DFT results

Compound, Symmetry, Case, Method, AMSET-calculated hole mobility μh at 900 K [cm2/V·s], "p-type Seebeck coefficient S (10¹⁹ cm⁻³, 900 K, AMSET) [μV K⁻¹]", Peak thermoelectric power factor (PF) for holes calculated with AMSET at 900 K [μW/(cm K²)]
tetragonal CdSb2O4, P4_2/mbc, "temperature: 900, carriers: holes, doping: 19", "AMSET, without screening, in r²SCAN with spin-orbit coupling", 0.0, 574, 2.0